Simulation summary

Calculations on ordered Hf₀.₇₅Zr₀.₂₅PdGe [Cm] with r²SCAN yield a minimum first-shell coordination distance d_min of Hf of 2.720 Å and a largest Hf–ligand distance in the first coordination shell of 3.328 Å.